a learned potential run on SiAlYOx glass (Si:Al:Y = 71:21:8) finished: ρ_mass = 2.500 g/cm³, total atom concentration = 68.88 atoms/nm³, ⟨CN_cation⟩ = 4.207
r²SCAN+rVV10 run on C4H6ClN3Zn (P21/c) finished: pressure coefficient of the band gap dE_g/dP = 35.4 meV/GPa, calculated band gap volume deformation potential = -0.67 eV, calculated rate of change of the minimum vertical gap with the natural logarithm of volume = -0.67 eV, bulk modulus under hydrostatic loading = 19.0 GPa
the study of adsorption in HSE06+D4 (starting from r²SCAN's structures) run on (101̄0)-oriented La₃CdAlS₇ surface (P6₃, No. 173) finished: E_ads of CO (HSE06+D4) = -0.48 eV
r2SCAN meta-GGA run on x-Ca₂SiO₄ finished: specific heat capacity at constant volume cV (T = 298 K) = 0.728 kJ/(kg K)
r2SCAN meta-GGA run on Na3PbCe2S6 (C2/m) finished: magnitude of the Ce spin magnetic moment with spin-orbit coupling = 0.54 Bohr magnetons, net spin magnetisation including spin-orbit coupling = 0.97 μB per formula unit
r2SCAN meta-GGA run on Na2Li2B2O5 (Cmcm) finished: phonon cutoff frequency = 1509 1/cm, highest zone-center longitudinal optical phonon frequency = 1508 1/cm, mean phonon frequency = 502 1/cm, θD (from mean phonon frequency) = 962 K, width of the largest phonon bandgap = 152 1/cm, zero-point energy = 93.3 meV per atom
DFT (PBEsol) run on CaMgS₂ (Pmmn, No. 59) finished: calculated E_gap = 1.78 eV
HSE06 hybrid DFT run on In₃VO₆ (Ia3̄, No. 206) finished: E_f = -1.89 eV atom⁻¹
r2SCAN meta-GGA run on ZnTe₂O₅ (Pbcn, No. 60) finished: electron effective mass along c = 0.71 m0, me* along b = 1.2 m0, electron m* (∥ a) = 2.6 m0
r2SCAN meta-GGA run on YZrZn₄ (Pmmm, No. 47) finished: CIE L* = 74, CIELAB a* = 6, b* = 10, CIELAB chroma C* = 11
HSE06 with spin–orbit coupling run on ordered Mg₀.₂Cd₀.₈Se (R3m, No. 160), free holes finished: Seebeck coefficient at 600 K and a carrier concentration of 1e+18 cm⁻³ = 570 μV K⁻¹, Seebeck coefficient at 600 K and a carrier concentration of 1e+19 cm⁻³ = 374 μV K⁻¹, Seebeck coefficient at 600 K and a carrier concentration of 1e+20 cm⁻³ = 197 μV K⁻¹, Seebeck coefficient at 600 K and a carrier concentration of 1e+21 cm⁻³ = 83 μV K⁻¹
r2SCAN meta-GGA run on SrCu2S2 (I4/mmm) finished: conduction-band effective mass = 0.40 m0